Calculated properties

We ran r2SCAN on YNiCu2Ga4 (R-3m) and found that its energy above the convex hull is 105 meV/atom, its cohesive energy E_c is 3.85 eV/atom, its N(E_F) is 0.37 per eV per atom, its Sommerfeld constant without mass enhancement is 6.96 mJ/(mol K²) and its ρ is 7.37 g cm⁻³.

We ran r2SCAN on Ba2Zn4GaAl3 (P-4m2) and found that its energy above the convex hull is 59 meV/atom, its cohesive energy E_c is 2.63 eV/atom, its N(E_F) is 0.45 per eV per atom, its Sommerfeld constant without mass enhancement is 10.5 mJ/(mol K²) and its ρ is 5.09 g cm⁻³.

We ran r2SCAN on Sc5Ir6Ga (Immm) and found that its energy above the convex hull is 15 meV/atom, its cohesive energy E_c is 6.50 eV/atom, its N(E_F) is 0.10 per eV per atom, its Sommerfeld constant without mass enhancement is 2.8 mJ/(mol K²), its ρ is 12.49 g cm⁻³ and its formation energy with SOC is -1.003 eV/atom.

When Sc4RuInGa2 (R-3m) is calculated with r2SCAN, the energy above the convex hull is 57 meV/atom, the cohesive energy E_c is 4.42 eV/atom, the N(E_F) is 0.40 per eV per atom, the Sommerfeld constant without mass enhancement is 7.52 mJ/(mol K²) and the ρ is 5.88 g cm⁻³.

When AgCu2GaS4 (I-42m) is calculated with r2SCAN, the energy above the convex hull is 42 meV/atom, the cohesive energy E_c is 3.59 eV/atom, the N(E_F) is 0.78 per eV per atom, the Sommerfeld constant without mass enhancement is 14.72 mJ/(mol K²) and the ρ is 4.67 g cm⁻³.

We ran r2SCAN on AuGaSn (P4/nmm) and found that its energy above the convex hull is 51 meV/atom, its cohesive energy E_c is 3.29 eV/atom, its N(E_F) is 0.33 per eV per atom, its Sommerfeld constant without mass enhancement is 2.34 mJ/(mol K²), its ρ is 9.69 g cm⁻³ and its formation energy with SOC is -0.129 eV/atom.

When TmNiAl (P-62m) is calculated with r2SCAN, the energy above the convex hull is 9 meV/atom, the N(E_F) is 0.70 per eV per atom, the Sommerfeld constant without mass enhancement is 4.98 mJ/(mol K²) and the ρ is 8.16 g cm⁻³.

We ran r2SCAN+rVV10 on FeThBr (P-3m1) and found that its energy above the convex hull is 0.0 meV/atom, its cohesive energy E_c is 5.10 eV/atom, its N(E_F) is 0.34 per eV per atom, its Sommerfeld constant without mass enhancement is 2.40 mJ/(mol K²), its ρ is 7.73 g cm⁻³ and its formation energy with SOC is -0.847 eV/atom.

We ran r2SCAN+rVV10 on Ba3AsBr2 (Immm) and found that its energy above the convex hull is 5 meV/atom, its cohesive energy E_c is 4.02 eV/atom, its N(E_F) is 0.36 per eV per atom, its Sommerfeld constant without mass enhancement is 5.04 mJ/(mol K²) and its ρ is 4.92 g cm⁻³.

We ran r2SCAN on Ac4AgO7 (C2/m) and found that its energy above the convex hull is 7 meV/atom, its cohesive energy E_c is 6.14 eV/atom, its N(E_F) is 0.05 per eV per atom, its Sommerfeld constant without mass enhancement is 1.4 mJ/(mol K²), its ρ is 9.01 g cm⁻³ and its formation energy with SOC is -3.067 eV/atom.

When Hf5In3B (P63/mcm) is calculated with r2SCAN, the energy above the convex hull is 0.0 meV/atom, the cohesive energy E_c is 5.42 eV/atom, the N(E_F) is 0.48 per eV per atom, the Sommerfeld constant without mass enhancement is 10.26 mJ/(mol K²), the ρ is 11.53 g cm⁻³ and the formation energy with SOC is -0.400 eV/atom.

When BaCu3In3 (Pmmn) is calculated with r2SCAN, the energy above the convex hull is 114 meV/atom, the cohesive energy E_c is 3.20 eV/atom, the N(E_F) is 0.35 per eV per atom, the Sommerfeld constant without mass enhancement is 5.81 mJ/(mol K²) and the ρ is 7.50 g cm⁻³.

We ran r2SCAN on L21 Rh2HfIn and found that its energy above the convex hull is 23 meV/atom, its cohesive energy E_c is 5.76 eV/atom, its N(E_F) is 0.67 per eV per atom, its Sommerfeld constant without mass enhancement is 6.28 mJ/(mol K²), its ρ is 12.42 g cm⁻³ and its formation energy with SOC is -0.851 eV/atom.

When HfAg9 (C2/m) is calculated with r2SCAN, the energy above the convex hull is 47 meV/atom, the cohesive energy E_c is 3.19 eV/atom, the N(E_F) is 0.38 per eV per atom, the Sommerfeld constant without mass enhancement is 8.9 mJ/(mol K²), the ρ is 10.87 g cm⁻³ and the formation energy with SOC is 0.024 eV/atom.

We ran r2SCAN on Eu3Pt7B2 (R-3m) and found that its energy above the convex hull is 0.0 meV/atom, its cohesive energy E_c is 5.82 eV/atom, its N(E_F) is 0.56 per eV per atom, its Sommerfeld constant without mass enhancement is 15.7 mJ/(mol K²), its ρ is 14.99 g cm⁻³ and its formation energy with SOC is -0.907 eV/atom.

When LiMnBr4 (P2/m) is calculated with r2SCAN+U+rVV10, the energy above the convex hull is 48 meV/atom, the N(E_F) is 0.16 per eV per atom, the Sommerfeld constant without mass enhancement is 2.28 mJ/(mol K²) and the ρ is 4.21 g cm⁻³.

When Sr3In2Ga2 (C2/m) is calculated with r2SCAN, the energy above the convex hull is 18 meV/atom, the cohesive energy E_c is 2.83 eV/atom, the N(E_F) is 0.36 per eV per atom, the Sommerfeld constant without mass enhancement is 5.95 mJ/(mol K²) and the ρ is 4.82 g cm⁻³.

When Ba2CuAsP (Pmmn) is calculated with r2SCAN+rVV10, the energy above the convex hull is 61 meV/atom, the cohesive energy E_c is 4.04 eV/atom, the N(E_F) is 0.32 per eV per atom, the Sommerfeld constant without mass enhancement is 3.80 mJ/(mol K²) and the ρ is 5.17 g cm⁻³.

We ran r2SCAN on Ni4GeSb (Cmcm) and found that its energy above the convex hull is 87 meV/atom, its cohesive energy E_c is 4.33 eV/atom, its N(E_F) is 0.61 per eV per atom, its Sommerfeld constant without mass enhancement is 8.58 mJ/(mol K²), its ρ is 9.10 g cm⁻³ and its formation energy with SOC is -0.159 eV/atom.

We ran r2SCAN on Zr4Ta2C5 (C2/m) and found that its energy above the convex hull is 0.0 meV/atom, its cohesive energy E_c is 7.90 eV/atom, its N(E_F) is 0.25 per eV per atom, its Sommerfeld constant without mass enhancement is 6.6 mJ/(mol K²), its ρ is 8.83 g cm⁻³ and its formation energy with SOC is -0.921 eV/atom.

When Y2Ni3CuAs4 (P-4m2) is calculated with r2SCAN, the energy above the convex hull is 80 meV/atom, the cohesive energy E_c is 4.55 eV/atom, the N(E_F) is 0.34 per eV per atom, the Sommerfeld constant without mass enhancement is 8.0 mJ/(mol K²) and the ρ is 7.37 g cm⁻³.

We ran r2SCAN on YAg2Zn4 (I4/mmm) and found that its energy above the convex hull is 46 meV/atom, its cohesive energy E_c is 2.48 eV/atom, its N(E_F) is 0.29 per eV per atom, its Sommerfeld constant without mass enhancement is 4.83 mJ/(mol K²) and its ρ is 7.86 g cm⁻³.

We ran r2SCAN on IrAu2Zn3 (Cmmm) and found that its energy above the convex hull is 12 meV/atom, its cohesive energy E_c is 3.30 eV/atom, its N(E_F) is 0.24 per eV per atom, its Sommerfeld constant without mass enhancement is 3.42 mJ/(mol K²), its ρ is 14.51 g cm⁻³ and its formation energy with SOC is -0.233 eV/atom.

We ran r2SCAN on CaNiH3 (Pm-3m) and found that its energy above the convex hull is 0.0 meV/atom, its cohesive energy E_c is 3.27 eV/atom, its N(E_F) is 0.16 per eV per atom, its Sommerfeld constant without mass enhancement is 1.90 mJ/(mol K²) and its ρ is 3.94 g cm⁻³.

When Sr2FeRh2 (C2/c) is calculated with r2SCAN, the energy above the convex hull is 57 meV/atom, the cohesive energy E_c is 3.99 eV/atom, the N(E_F) is 0.46 per eV per atom, the Sommerfeld constant without mass enhancement is 5.40 mJ/(mol K²) and the ρ is 6.34 g cm⁻³.

When Sc2NiPd (Fm-3m) is calculated with r2SCAN, the energy above the convex hull is 20 meV/atom, the cohesive energy E_c is 4.87 eV/atom, the N(E_F) is 0.62 per eV per atom, the Sommerfeld constant without mass enhancement is 5.88 mJ/(mol K²) and the ρ is 6.30 g cm⁻³.

We ran r2SCAN on TiAuIn2 (P4/mmm) and found that its energy above the convex hull is 57 meV/atom, its cohesive energy E_c is 3.51 eV/atom, its N(E_F) is 0.49 per eV per atom, its Sommerfeld constant without mass enhancement is 4.68 mJ/(mol K²), its ρ is 10.22 g cm⁻³ and its formation energy with SOC is -0.291 eV/atom.

When Sn4As3S (Amm2) is calculated with r2SCAN, the energy above the convex hull is 64 meV/atom, the cohesive energy E_c is 3.19 eV/atom, the N(E_F) is 0.37 per eV per atom, the Sommerfeld constant without mass enhancement is 6.88 mJ/(mol K²), the ρ is 6.31 g cm⁻³ and the formation energy with SOC is -0.110 eV/atom.

When BaPt5Ga3 (Cmcm) is calculated with r2SCAN, the energy above the convex hull is 30 meV/atom, the cohesive energy E_c is 5.10 eV/atom, the N(E_F) is 0.33 per eV per atom, the Sommerfeld constant without mass enhancement is 7.11 mJ/(mol K²), the ρ is 12.89 g cm⁻³ and the formation energy with SOC is -0.734 eV/atom.

When YPd2Al5 (Immm) is calculated with r2SCAN, the energy above the convex hull is 58 meV/atom, the cohesive energy E_c is 4.50 eV/atom, the N(E_F) is 0.25 per eV per atom, the Sommerfeld constant without mass enhancement is 4.80 mJ/(mol K²) and the ρ is 5.11 g cm⁻³.

When AcAmB12 (P4/mmm) is calculated with r2SCAN, the energy above the convex hull is 0.0 meV/atom, the cohesive energy E_c is 6.28 eV/atom, the N(E_F) is 0.09 per eV per atom, the Sommerfeld constant without mass enhancement is 2.9 mJ/(mol K²), the ρ is 6.85 g cm⁻³ and the formation energy with SOC is -0.551 eV/atom.

We ran r2SCAN on NbMnRh2 (Pmmn) and found that its energy above the convex hull is 0.0 meV/atom, its cohesive energy E_c is 5.61 eV/atom, its N(E_F) is 0.64 per eV per atom, its Sommerfeld constant without mass enhancement is 6.00 mJ/(mol K²) and its ρ is 9.90 g cm⁻³.